Computed values

r2SCAN+U+rVV10 run on CsMgCo2Br8 (P-1) finished: average QTAIM atomic volume of Cs = 37.5 Å^3, average QTAIM atomic volume of Mg = 6.0 Å^3, average QTAIM atomic volume of Co = 13.6 Å^3, average QTAIM atomic volume of Br = 35.7 Å^3
r2SCAN+rVV10 shifted to the HSE06 gap run on silver(II) hexafluoroantimonate (AgSb2F12) (P-1) finished: E_onset (direct absorption, α = 1/μm) = 3.07 eV, calculated absorption onset relative to the band gap = 0.01 eV, E_onset (direct absorption, α = 10/μm) = 4.87 eV, α at 589 nm (direct transitions only) = 0.00 per μm, limiting efficiency of a 0.5-micrometre-thick solar cell based on the direct absorption spectrum = 1.4 %